silicon ditelluride (SiTe₂) in Ibam, #72 was studied in r2SCAN+D3(BJ) (remark: doubtful: two programs disagree under rev-vdW-DF2), where its cell length b equals 9.545 Å.
Within r2SCAN+rVV10, W₂TiMoTe₈ in Pmm2, #25 (remark: doubtful: two programs disagree under rev-vdW-DF2) is found to have a cell length b of 14.06 Å.